{"formula": "Sr3Cu2Au4", "sg": "C2/m", "xc": "r2SCAN", "bulk modulus [GPa]": 58}
{"formula": "Cr2Mn4GeSiC2", "sg": "Amm2", "xc": "r2SCAN", "bulk modulus [GPa]": 139}
{"formula": "Ga2RuCa2", "sg": "Immm", "xc": "r2SCAN", "bulk modulus [GPa]": 56}
{"formula": "RhTbGe2", "sg": "Immm", "xc": "r2SCAN", "bulk modulus [GPa]": 123}